Computed values

| crystal | space group | method | entropy of lattice vibrations at 50 K [J/(mol K)] | entropy of lattice vibrations at 100 K [J/(mol K)] | entropy of lattice vibrations at 200 K [J/(mol K)] | entropy of lattice vibrations at 298 K [J/(mol K)] | entropy of lattice vibrations at 600 K [J/(mol K)] | entropy of lattice vibrations at 1000 K [J/(mol K)] |
|---|---|---|---|---|---|---|---|---|
| Zn2(TeO3)F2 | Pnma | r2SCAN | 13.6 | 52.0 | 129.6 | 190.4 | 315.2 | 413.6 |